Within PBEsol, with HSE06's band energies, ilmenite-type calcium metastannate (carriers: electrons) is found to have an electron mobility from full matrix elements, along the best axis of 160 cm²/(V s), an electron mobility in the basal plane, where the crystal is tetragonal, trigonal or hexagonal of 160 cm²/(V s), an electron mobility along c, where the crystal is tetragonal, trigonal or hexagonal of 120 cm²/(V s), a weighted electron mobility, the mobility times the density-of-states mass to the power 3/2 of 35 cm²/(V s), a momentum relaxation time of electrons of 33 fs and an acoustic phonons' share of the electrons' resistance, to the nearest 5% of 0.0 %.